Computed values

Ti2ZnN [P6_3/mmc] (at 600 K) was studied in r²SCAN, where its third-order anharmonic force in classically sampled thermal configurations as a percent of the harmonic force equals 20, its 100 × τ_4ph⁻¹/τ_total⁻¹ for heat-carrying modes equals 17 and its tunnelling contribution as a percentage of thermal conductivity equals 3.

VSbO4 [I4_1md] (at 300 K) was studied in r²SCAN, where its third-order anharmonic force in classically sampled thermal configurations as a percent of the harmonic force equals 13, its 100 × τ_4ph⁻¹/τ_total⁻¹ for heat-carrying modes equals 2 and its tunnelling contribution as a percentage of thermal conductivity equals 2.

MgIn2HfO6 [R3] (at 600 K) was studied in r²SCAN, where its third-order anharmonic force in classically sampled thermal configurations as a percent of the harmonic force equals 22, its 100 × τ_4ph⁻¹/τ_total⁻¹ for heat-carrying modes equals 9 and its tunnelling contribution as a percentage of thermal conductivity equals 12.

Within r²SCAN, EuB2O4 [Pbcn] (at 300 K) is found to have a third-order anharmonic force in classically sampled thermal configurations as a percent of the harmonic force of 14.

ordered Hf0.75Zr0.25O2 [P1] (at 600 K) was studied in r²SCAN, where its third-order anharmonic force in classically sampled thermal configurations as a percent of the harmonic force equals 17, its 100 × τ_4ph⁻¹/τ_total⁻¹ for heat-carrying modes equals 5 and its tunnelling contribution as a percentage of thermal conductivity equals 14.

Within r²SCAN, V2C [Pbcn] (at 600 K) is found to have a third-order anharmonic force in classically sampled thermal configurations as a percent of the harmonic force of 17, a 100 × τ_4ph⁻¹/τ_total⁻¹ for heat-carrying modes of 13 and a tunnelling contribution as a percentage of thermal conductivity of 1.

Within r²SCAN, MgZrPt2Sb2 [I-42d] (at 300 K) is found to have a third-order anharmonic force in classically sampled thermal configurations as a percent of the harmonic force of 15, a 100 × τ_4ph⁻¹/τ_total⁻¹ for heat-carrying modes of 4 and a tunnelling contribution as a percentage of thermal conductivity of 2.

Within r²SCAN, YOF [Pnma] (at 600 K) is found to have a third-order anharmonic force in classically sampled thermal configurations as a percent of the harmonic force of 20, a 100 × τ_4ph⁻¹/τ_total⁻¹ for heat-carrying modes of 10 and a tunnelling contribution as a percentage of thermal conductivity of 17.

Within r²SCAN, MoRu3 [P-6m2] (at 300 K) is found to have a third-order anharmonic force in classically sampled thermal configurations as a percent of the harmonic force of 14, a 100 × τ_4ph⁻¹/τ_total⁻¹ for heat-carrying modes of 10 and a tunnelling contribution as a percentage of thermal conductivity of 0.00.

Y3CrS6 [Pnnm] (at 300 K) was studied in r²SCAN, where its third-order anharmonic force in classically sampled thermal configurations as a percent of the harmonic force equals 15, its 100 × τ_4ph⁻¹/τ_total⁻¹ for heat-carrying modes equals 7 and its tunnelling contribution as a percentage of thermal conductivity equals 13.

Within r2SCAN+U, SrMn2F6 [P-31m] (at 300 K) is found to have a third-order anharmonic force in classically sampled thermal configurations as a percent of the harmonic force of 25, a 100 × τ_4ph⁻¹/τ_total⁻¹ for heat-carrying modes of 12 and a tunnelling contribution as a percentage of thermal conductivity of 12.

SrLaAl3O7 [Cmm2] (at 600 K) was studied in r²SCAN, where its third-order anharmonic force in classically sampled thermal configurations as a percent of the harmonic force equals 21, its 100 × τ_4ph⁻¹/τ_total⁻¹ for heat-carrying modes equals 19 and its tunnelling contribution as a percentage of thermal conductivity equals 39.

Within r2SCAN+rVV10, ErSeI [Pmmn] (at 300 K) is found to have a third-order anharmonic force in classically sampled thermal configurations as a percent of the harmonic force of 19, a 100 × τ_4ph⁻¹/τ_total⁻¹ for heat-carrying modes of 17 and a tunnelling contribution as a percentage of thermal conductivity of 2.

NaMgSb [P4/nmm] (at 300 K) was studied in r2SCAN+rVV10, where its third-order anharmonic force in classically sampled thermal configurations as a percent of the harmonic force equals 21, its 100 × τ_4ph⁻¹/τ_total⁻¹ for heat-carrying modes equals 17 and its tunnelling contribution as a percentage of thermal conductivity equals 3.

Within r²SCAN, SNAS (Sr3Al3NbSi2O14) (at 600 K) is found to have a third-order anharmonic force in classically sampled thermal configurations as a percent of the harmonic force of 20, a 100 × τ_4ph⁻¹/τ_total⁻¹ for heat-carrying modes of 24 and a tunnelling contribution as a percentage of thermal conductivity of 47.

Within r²SCAN, CaSn2O5 [Cmcm] (at 300 K) is found to have a third-order anharmonic force in classically sampled thermal configurations as a percent of the harmonic force of 14, a 100 × τ_4ph⁻¹/τ_total⁻¹ for heat-carrying modes of 20 and a tunnelling contribution as a percentage of thermal conductivity of 8.

CaCl2-type CaBr2 (at 300 K) was studied in r2SCAN+rVV10, where its third-order anharmonic force in classically sampled thermal configurations as a percent of the harmonic force equals 26, its 100 × τ_4ph⁻¹/τ_total⁻¹ for heat-carrying modes equals 23 and its tunnelling contribution as a percentage of thermal conductivity equals 7.

Within r2SCAN+rVV10, InTe [R-3m] (at 300 K) is found to have a third-order anharmonic force in classically sampled thermal configurations as a percent of the harmonic force of 20, a 100 × τ_4ph⁻¹/τ_total⁻¹ for heat-carrying modes of 17 and a tunnelling contribution as a percentage of thermal conductivity of 1.

La2HfSe5 [Pnma] (at 300 K) was studied in r²SCAN, where its third-order anharmonic force in classically sampled thermal configurations as a percent of the harmonic force equals 16, its 100 × τ_4ph⁻¹/τ_total⁻¹ for heat-carrying modes equals 9 and its tunnelling contribution as a percentage of thermal conductivity equals 19.

Within r²SCAN, KAgZrSeS2 [P21/m] (at 300 K) is found to have a third-order anharmonic force in classically sampled thermal configurations as a percent of the harmonic force of 21, a 100 × τ_4ph⁻¹/τ_total⁻¹ for heat-carrying modes of 12 and a tunnelling contribution as a percentage of thermal conductivity of 15.

Within r²SCAN, Cu2ZnSiSeS3 [Cm] (at 600 K) is found to have a third-order anharmonic force in classically sampled thermal configurations as a percent of the harmonic force of 28, a 100 × τ_4ph⁻¹/τ_total⁻¹ for heat-carrying modes of 23 and a tunnelling contribution as a percentage of thermal conductivity of 6.

Sr2ZnSbP [Cmc2_1] (at 600 K) was studied in r2SCAN+rVV10, where its third-order anharmonic force in classically sampled thermal configurations as a percent of the harmonic force equals 27, its 100 × τ_4ph⁻¹/τ_total⁻¹ for heat-carrying modes equals 14 and its tunnelling contribution as a percentage of thermal conductivity equals 12.

Within r²SCAN, ordered Mg0.5Zn0.5SiO3 [C2/c] (at 600 K) is found to have a third-order anharmonic force in classically sampled thermal configurations as a percent of the harmonic force of 18, a 100 × τ_4ph⁻¹/τ_total⁻¹ for heat-carrying modes of 16 and a tunnelling contribution as a percentage of thermal conductivity of 22.

Sr3Mo2N6 [Imm2] (at 300 K) was studied in r²SCAN, where its third-order anharmonic force in classically sampled thermal configurations as a percent of the harmonic force equals 14, its 100 × τ_4ph⁻¹/τ_total⁻¹ for heat-carrying modes equals 5 and its tunnelling contribution as a percentage of thermal conductivity equals 4.